According to r2SCAN meta-GGA, Sr$_2$Cu$_5$Ge$_3$ (space group Ibam) has a colour CIELAB (L*) of 80, a colour CIELAB (a*) of 2, a colour CIELAB (b*) of 11 and a colour CIELAB (C*) of 11.
At the r2SCAN meta-GGA level, Hf$_4$IrAu (space group P4/mmm) shows a colour CIELAB (L*) of 77, a colour CIELAB (a*) of 0.00, a colour CIELAB (b*) of 3 and a colour CIELAB (C*) of 3.
At the r2SCAN meta-GGA level, BaIrZn$_3$ (space group Imma) shows a colour CIELAB (L*) of 68, a colour CIELAB (a*) of -5, a colour CIELAB (b*) of 3 and a colour CIELAB (C*) of 6.
At the r2SCAN meta-GGA level, Pt$_2$NbGe (space group Pmma) shows a colour CIELAB (L*) of 79, a colour CIELAB (a*) of 4, a colour CIELAB (b*) of 3 and a colour CIELAB (C*) of 5.